At the rev-vdW-DF2 level, selenium disulfide (P-3m1, No. 164) shows a net moment of 0.00 μB/atom.